DFT results

Zn3Ga2Te2O12 (C2)
functional: PBE
unit-cell volume: 471.2 Å³
number of formula units Z: 2
volume per atom: 12.40 Å³

HfZrSe$_4$ (No. 125)
functional: PET-MAD-S 1.6 (machine-learned potential)
unit cell volume: 288.7 Å³
number of formula units Z: 2

hcp elemental gallium
functional: PET-OMAD-S (machine-learned potential)
unit cell volume: 35.61 Å³
number of atoms in the cell: 2

Tm$_3$V$_2$Ga$_6$ (No. 59)
functional: PBE
unit cell volume (22 atoms): 416.0 Å³

CaAg$_2$S$_2$ (No. 164)
functional: r²SCAN
unit cell volume: 103.7 Å³
number of formula units Z: 1

Cs2HgClBr3 (Immm)
functional: mBEEF
volume of the conventional unit cell (Z = 2): 563.1 Å³
volume per atom: 40.22 Å³

Cu$_2$CdSiSe$_2$S$_2$ (No. 5)
functional: r²SCAN+rVV10
unit cell volume: 326.1 Å³
number of formula units Z: 2

CsRbTlInTe$_2$ (No. 6)
functional: LDA
conventional cell volume (Z = 2): 477.0 Å³
volume per atom: 39.75 Å³

MgAlCH (No. 123)
functional: SevenNet-l3i5 (machine-learned potential)
unit cell volume: 38.34 Å³
number of formula units Z: 1

LiYSiO4 (I-4)
functional: HSE06
unit cell volume (Z = 2): 152.3 Å³

BaFe$_2$HfO$_6$ (No. 146)
functional: PBEsol
unit cell volume (hexagonal axes): 362.2 Å³
number of formula units Z: 3

ZrNbAl (No. 10)
functional: r²SCAN
unit cell volume: 558.6 Å³
number of formula units Z: 10

B11 TiCu
functional: PET-MAD-S 1.6 (machine-learned potential)
volume of the conventional unit cell (4 atoms): 56.55 Å³

RbLiBeCl$_4$ (No. 40)
functional: PBE
cell volume V: 774.5 Å³
number of atoms in the cell: 28
volume per atom: 27.66 Å³

HgGa$_2$O$_4$ (No. 227)
functional: r²SCAN
unit cell volume: 656.9 Å³
number of atoms in the cell: 56
volume per atom: 11.73 Å³

gold (Au) (No. 225)
functional: EAM (force field)
volume of the conventional unit cell (4 atoms): 71.63 Å³

shcherbinaite (vanadia)
functional: r²SCAN+D3(BJ)
unit cell volume (14 atoms): 174.2 Å³
volume per atom: 12.44 Å³

TaFeSi (No. 62)
functional: PET-OMat-S (machine-learned potential)
cell volume (Z = 4): 161.2 Å³

CrMoCN (No. 156)
functional: PBE
remark: doubtful
volume of the unit cell (4 atoms): 37.24 Å³
volume per atom: 9.309 Å³

NdCo2Al (Pmma, no. 51)
functional: r²SCAN
unit cell volume (Z = 2): 143.8 Å³
volume per atom: 17.97 Å³

Zn4TlAs3 (Amm2)
functional: r²SCAN
conventional cell volume: 356.5 Å³
number of atoms in the cell: 16

rock-salt titanium(III) nitride (No. 225)
functional: PET-MAD-S 1.6 (machine-learned potential)
cell volume (Z = 4): 76.30 Å³

Ru$_6$ZnSi (No. 123)
functional: HSE06
volume of the unit cell: 105.1 Å³
number of atoms in the cell: 8
volume per atom: 13.14 Å³

NbCu$_3$ (No. 139)
functional: optB88-vdW
unit cell volume (8 atoms): 110.0 Å³